DFT results

Compound, Space group, Functional, ε1 at 633 nm, Dielectric loss factor ε″ at 633 nm wavelength
Sc₄InN₂S, P-6m2, r²SCAN, 3.4, 9.8
Hf₃C₂N, P-3m1, r²SCAN, 0.88, 5.5
ZrNb₃B₄, Pmm2, r²SCAN, 3.2, 19
La₂Pt₂Te, P4/mbm, r2SCAN+rVV10, -0.18, 17